Simulation summary

## K3CdMn2F9 (No. 164)
r2SCAN+U results
K 3p electron count per atom (filled states): 6.0
normalized first moment of the occupied K 3p projected density of states about the VBM: -12.90 eV
Cd 4d electron count per atom (filled states): 9.9
normalized first moment of the occupied Cd 4d projected density of states about the VBM: -7.05 eV
Mn 3d electron count per atom (filled states): 5.1
normalized first moment of the occupied Mn 3d projected density of states about the VBM: -1.68 eV

## Rh3CuGa4 (No. 139)
r2SCAN results
Ga 4p electron count per atom (filled states): 2.2
occupied Ga 4p band center relative to the Fermi level: -4.66 eV